Simulation summary

Within DFT (PBEsol), α-Ga$_2$O$_3$ in R$\bar{3}$c ((10$\bar{1}$0) plane strained biaxially by +3%, remaining dimensions unchanged) is found to have an energy relative to the unstrained structure of 24.07 meV atom⁻¹ and an average in-plane stress (tensile positive) of 12.73 GPa.

Gd-155 Moessbauer spectrometry of Co$_5$GdP$_3$ in Pnma was studied in DFT (r2SCAN), where its Gd IS (vs. SmPd$_3$ source) equals 0.50 mm/s, its quadrupolar coupling constant at the Gd nucleus equals -1.41 mm/s, its gadolinium electric field gradient (V$_{zz}$) equals -3.20 ×10²¹ V/m² and its η$_Q$(Gd) equals 0.86.